crystal & symmetry & case & method & remark & result \\
\hline
Hf$_4$TaRu$_5$ & No. 123 & - & RPBE & - & DFT (RPBE) adsorption energy for H* -0.86 eV; RPBE adsorption energy of OH -1.579 eV; H adsorption energy minus OH adsorption energy (RPBE) 0.71 eV \\
CaMg$_8$Ni$_4$ & No. 139 & (110)-oriented surface & RPBE & - & DFT (RPBE) adsorption energy for H* -0.67 eV; RPBE adsorption energy of CO -2.335 eV; H adsorption energy minus CO adsorption energy (RPBE) 1.67 eV \\
Zn3In3As4Te2 & P-4m2 & (116) surface & RPBE & relaxed again to a volume 9% larger than its try's & DFT (RPBE) adsorption energy for H* -0.89 eV; RPBE adsorption energy of OH -0.25 eV; H adsorption energy minus OH adsorption energy (RPBE) -0.63 eV \\
CaCu$_2$Si & No. 194 & (0001)-oriented surface & RPBE & - & DFT (RPBE) adsorption energy for H* -0.57 eV; RPBE adsorption energy of OH -2.15 eV; H adsorption energy minus OH adsorption energy (RPBE) 1.58 eV \\
Cs$_3$PbSb$_3$ & No. 8 & (010)-oriented surface & RPBE & relaxed again to a volume 14% larger than its try's & DFT (RPBE) adsorption energy for H* -0.05 eV; RPBE adsorption energy of OH -0.19 eV; H adsorption energy minus OH adsorption energy (RPBE) 0.13 eV \\